First-principles data

We ran r2SCAN meta-GGA on clinopyroxene CaGe2O6Zn and found that its static permittivity is 10.